Simulation summary

Formula, Symmetry, Theory, Result
AlMgY, No. 189, "phonons alone in r2SCAN, at 300 K", "r2SCAN electron mean free path at 300 K, including any spin-orbit correction 20.7 nm; intrinsic (phonon-limited) resistivity ρ at 300 K 36.03 μΩ-cm"
AlB2-type tantalum diboride, -, "the Boltzmann equation for a metal (on r2SCAN's electron-phonon coupling, with PBEsol's spin-orbit correction)", "r2SCAN electron mean free path at 300 K, including any spin-orbit correction 5.3 nm; resistivity due to phonon scattering at 300 K, calculated with the r2SCAN functional and any correction for spin-orbit interaction 12.86 μΩ-cm; line resistivity at 8 nm linewidth and 300 K (square cross-section, r2SCAN with any spin-orbit coupling correction) 19.4 μΩ-cm; τ_Drude (300 K, r2SCAN, SOC-corrected where applicable) 4.6 fs; ratio of the largest to the smallest principal resistivity 1.04; ρph(300 K) along the most conductive axis 12.50 μΩ-cm"